DFT results

CsNdO7Ta2 (P4/mmm, No. 123)
functional: DFT-r2SCAN
bulk modulus: 86 GPa

Ca2Mg5Zn5 (Pmmm)
functional: DFT-r2SCAN
bulk modulus: 46 GPa

FrAlH2 (Cmcm)
functional: DFT-r2SCAN
field gradient Vzz (Fr): 13.5 ×10²¹ V/m²
field gradient's asymmetry (Fr): 0.38
field gradient Vzz (Al): 1.30 ×10²¹ V/m²
field gradient's asymmetry (Al): 0.13
quadrupole coupling size (Al): 4.59 MHz
highest NQR line (Al): 1.37 MHz

AlPt2Y (P63/mmc, No. 194)
functional: PET-OMat-S (machine-learned potential)
lowest optical phonon at the zone centre (negative if imaginary): 61.37 cm⁻¹

ZrAs2O6F2 (P-3m1), +2.4% uniaxial strain along [0001], other dimensions held
functional: G0W0+BSE
binding energy of the lowest direct exciton: 1.358 eV
energy of the lowest bright exciton: 6.550 eV
refractive index at 589 nm with excitons: 1.683

AgGeInSe4 (I-4, No. 82)
functional: r2SCAN+rVV10
field gradient Vzz (Ag): 1.18 ×10²¹ V/m²
field gradient's asymmetry (Ag): 0.00
field gradient Vzz (In): -0.97 ×10²¹ V/m²
field gradient's asymmetry (In): 0.00
quadrupole coupling size (In): 18.2 MHz
highest NQR line (In): 3.03 MHz

pyrite platinum diphosphide
functional: DFT-HSE06
calculated band gap: 1.8 eV

MnSiF6 (R-3)
functional: r2SCAN+U
density: 3.43 g/cm³
energy above competing phases: -54 meV/atom

EuF10K5Li2 (Pnma, No. 62)
functional: DFT-r2SCAN
mean on site force constant (K): 50 N/m
mean on site force constant (Li): 107 N/m
mean on site force constant (Eu): 242 N/m
mean on site force constant (F): 73 N/m

FeNi4 (I4/m)
functional: DFT-r2SCAN
volume: 11 Å³ per atom

BaF8MnSn2 (P-1, No. 2)
functional: r2SCAN+U+rVV10
electron mass (at 3° from c): 0.57 m_e
electron mass (at 2° from the normal to the bc plane): 1.5 m_e
electron mass (at 3° from b): 2.2 m_e

AsSc2Zr (Cmcm, No. 63)
functional: DFT-r2SCAN
Curie Weiss temperature: -36 K